We ran r2SCAN on monoclinic Sc2W3Si4 in P21/c, monoclinic and found that its convex hull distance ΔE_hull is 12 meV/atom, its cohesive energy is 6.21 eV/atom, its density of states at the Fermi energy is 0.29 per eV per atom, its bare electronic specific heat coefficient γ is 6.12 mJ/(mol K²), its crystal density is 8.96 g cm⁻³ and its formation energy with SOC is -0.572 eV/atom.

When cubic V6RhAl in Pm-3, cubic is calculated with r2SCAN, the convex hull distance ΔE_hull is 40 meV/atom, the cohesive energy is 4.92 eV/atom, the density of states at the Fermi energy is 0.92 per eV per atom, the bare electronic specific heat coefficient γ is 17.36 mJ/(mol K²) and the crystal density is 6.72 g cm⁻³.

We ran r2SCAN on tetragonal MgHfPd in P4/nmm, tetragonal and found that its convex hull distance ΔE_hull is 0.0 meV/atom, its cohesive energy is 4.60 eV/atom, its density of states at the Fermi energy is 0.52 per eV per atom, its bare electronic specific heat coefficient γ is 3.69 mJ/(mol K²), its crystal density is 9.29 g cm⁻³ and its formation energy with SOC is -0.537 eV/atom.

When tetragonal CePu4Co3 in P4/mbm, tetragonal is calculated with r2SCAN, the convex hull distance ΔE_hull is 92 meV/atom, the cohesive energy is 3.87 eV/atom, the density of states at the Fermi energy is 1.11 per eV per atom, the bare electronic specific heat coefficient γ is 20.88 mJ/(mol K²), the crystal density is 13.26 g cm⁻³ and the formation energy with SOC is -0.003 eV/atom.

When Mo2AsP3 in Cm is calculated with r2SCAN, the convex hull distance ΔE_hull is 31 meV/atom, the cohesive energy is 4.53 eV/atom, the density of states at the Fermi energy is 0.17 per eV per atom, the bare electronic specific heat coefficient γ is 2.34 mJ/(mol K²) and the crystal density is 6.51 g cm⁻³.

When monoclinic AgGaSn3 in C2/m, monoclinic is calculated with r2SCAN, the convex hull distance ΔE_hull is 179 meV/atom, the cohesive energy is 2.92 eV/atom, the density of states at the Fermi energy is 0.35 per eV per atom, the bare electronic specific heat coefficient γ is 4.15 mJ/(mol K²), the crystal density is 6.92 g cm⁻³ and the formation energy with SOC is 0.177 eV/atom.

We ran r2SCAN on rhombohedral ordered Mg0.75Zn0.25Cu2 in R3m, rhombohedral and found that its convex hull distance ΔE_hull is 25 meV/atom, its cohesive energy is 3.24 eV/atom, its density of states at the Fermi energy is 0.38 per eV per atom, its bare electronic specific heat coefficient γ is 2.67 mJ/(mol K²) and its crystal density is 6.53 g cm⁻³.

When rhombohedral V3Cr3Ga2 in R32, rhombohedral is calculated with r2SCAN, the convex hull distance ΔE_hull is 42 meV/atom, the cohesive energy is 3.91 eV/atom, the density of states at the Fermi energy is 0.45 per eV per atom, the bare electronic specific heat coefficient γ is 8.48 mJ/(mol K²) and the crystal density is 6.68 g cm⁻³.

When triclinic Ag2Au3Sn2 in P-1, triclinic is calculated with r2SCAN, the convex hull distance ΔE_hull is 104 meV/atom, the cohesive energy is 3.22 eV/atom, the density of states at the Fermi energy is 0.29 per eV per atom, the bare electronic specific heat coefficient γ is 4.83 mJ/(mol K²), the crystal density is 12.34 g cm⁻³ and the formation energy with SOC is 0.004 eV/atom.

We ran r2SCAN on cubic Ru2AlSi in Fm-3m, cubic and found that its convex hull distance ΔE_hull is 9 meV/atom, its cohesive energy is 5.97 eV/atom, its density of states at the Fermi energy is 0.40 per eV per atom, its bare electronic specific heat coefficient γ is 3.80 mJ/(mol K²) and its crystal density is 8.45 g cm⁻³.

We ran r2SCAN on orthorhombic Hf3CuO in Cmcm, orthorhombic and found that its convex hull distance ΔE_hull is 31 meV/atom, its cohesive energy is 6.37 eV/atom, its density of states at the Fermi energy is 0.77 per eV per atom, its bare electronic specific heat coefficient γ is 9.05 mJ/(mol K²), its crystal density is 12.97 g cm⁻³ and its formation energy with SOC is -1.206 eV/atom.

We ran r2SCAN+rVV10 on trigonal Ca9Sb3N2 in P-3m1, trigonal and found that its convex hull distance ΔE_hull is 37 meV/atom, its cohesive energy is 3.85 eV/atom, its density of states at the Fermi energy is 0.20 per eV per atom, its bare electronic specific heat coefficient γ is 6.6 mJ/(mol K²), its crystal density is 3.61 g cm⁻³ and its formation energy with SOC is -1.142 eV/atom.

We ran r2SCAN on tetragonal Sc2Fe5CoB2 in P4/mbm, tetragonal and found that its convex hull distance ΔE_hull is 177 meV/atom, its cohesive energy is 5.05 eV/atom, its density of states at the Fermi energy is 0.69 per eV per atom, its bare electronic specific heat coefficient γ is 16.3 mJ/(mol K²) and its crystal density is 6.42 g cm⁻³.

We ran r2SCAN on orthorhombic TiRh4Ir in Cmmm, orthorhombic and found that its convex hull distance ΔE_hull is 19 meV/atom, its cohesive energy is 6.06 eV/atom, its density of states at the Fermi energy is 0.93 per eV per atom, its bare electronic specific heat coefficient γ is 13.20 mJ/(mol K²), its crystal density is 12.91 g cm⁻³ and its formation energy with SOC is -0.467 eV/atom.

We ran r2SCAN on La2RhIr3Si4 in P-4m2 and found that its convex hull distance ΔE_hull is 0.0 meV/atom, its cohesive energy is 6.46 eV/atom, its density of states at the Fermi energy is 0.38 per eV per atom, its bare electronic specific heat coefficient γ is 8.9 mJ/(mol K²), its crystal density is 10.06 g cm⁻³ and its formation energy with SOC is -1.119 eV/atom.

When orthorhombic Ba3Ag9Al2 in Immm, orthorhombic is calculated with r2SCAN, the convex hull distance ΔE_hull is 90 meV/atom, the cohesive energy is 2.96 eV/atom, the density of states at the Fermi energy is 0.48 per eV per atom, the bare electronic specific heat coefficient γ is 16.0 mJ/(mol K²) and the crystal density is 6.81 g cm⁻³.